amorphous Si0.74Al0.26O1.87 by r2SCAN+rVV10 (remark: a learned potential made the glass; the cells have voids) => phonon heat capacity Cv(500 K) in the harmonic approximation 0.980 J/(g K), phonon heat capacity Cv(600 K) in the harmonic approximation 1.04 J/(g K)
amorphous silicon-carbon-nitrogen-hydrogen (17 at.% Si, 64 at.% C, 5 at.% N and 14 at.% H, 2.744 g/cm3) by r2SCAN+rVV10 (remark: a learned potential made the glass; the glass is under strong stress) => phonon heat capacity Cv(100 K) in the harmonic approximation 0.139 J/(g K), phonon heat capacity Cv(150 K) in the harmonic approximation 0.290 J/(g K), phonon heat capacity Cv(200 K) in the harmonic approximation 0.450 J/(g K), phonon heat capacity Cv(250 K) in the harmonic approximation 0.606 J/(g K), phonon heat capacity Cv(300 K) in the harmonic approximation 0.750 J/(g K), phonon heat capacity Cv(400 K) in the harmonic approximation 0.994 J/(g K)
amorphous Te0.59Ge0.29As0.12 by r2SCAN+rVV10 (remark: a learned potential made the glass) => phonon heat capacity Cv(100 K) in the harmonic approximation 0.184 J/(g K), phonon heat capacity Cv(150 K) in the harmonic approximation 0.209 J/(g K), phonon heat capacity Cv(200 K) in the harmonic approximation 0.220 J/(g K), phonon heat capacity Cv(250 K) in the harmonic approximation 0.226 J/(g K), phonon heat capacity Cv(300 K) in the harmonic approximation 0.229 J/(g K), phonon heat capacity Cv(400 K) in the harmonic approximation 0.232 J/(g K)
amorphous C89Si11 at 3.146 g/cm³ by r2SCAN+rVV10 (remark: a learned potential made the glass) => phonon heat capacity Cv(500 K) in the harmonic approximation 1.15 J/(g K), phonon heat capacity Cv(600 K) in the harmonic approximation 1.30 J/(g K)